Simulation summary

Crystal	Symmetry	Theory	Remark	Result
CrNbCN	P4/mmm	MACE-MPA-0 (machine-learned potential)	not the ground state	cell volume V 39.89 Å³; number of formula units Z 1
monoclinic C12H20CoN2O12	C2/m, no. 12	rVV10	-	cell volume V 864.8 Å³; number of atoms in the cell 94
Ir3Co4	Immm	BEEF-vdW	doubtful	cell volume V (Z = 2) 175.7 Å³
triclinic ordered YInSe1.5S1.5	P1, no. 1	r2SCAN meta-GGA	-	cell volume V 258.6 Å³; number of atoms in the cell 10